{"compound": "CeGa3Pd2", "space_group": "P6/mmm", "method": "DFT (r2SCAN)", "maximum local spin magnetic moment μ_spin within a sphere [Bohr magnetons]": 0.90}
{"compound": "orthorhombic dicalcium stannide (001)/cubic zinc sulfide (100) stack", "method": "r2SCAN+rVV10", "work of separation [J/m2]": 1.68, "shortest distance across the interface [angstrom]": 2.58, "interface dipole Δ [eV]": -2.87}
{"compound": "CaIn5La6", "space_group": "Immm", "method": "DFT (r2SCAN)", "intraband plasma frequency [eV]": 1.95, "root-mean-square Fermi velocity [×10⁵ m/s]": 2.45, "λ × ρ_0 [×10⁻¹⁶ Ω m²]": 34.6, "smallest principal plasma frequency [eV]": 1.75, "ħω_p (max) [eV]": 2.04, "best-axis ρλ [×10⁻¹⁶ Ω m²]": 30.3}
{"compound": "GeLi2PbS4", "space_group": "I-42m", "method": "r2SCAN+rVV10", "volume per atom [Å³ per atom]": 20.6}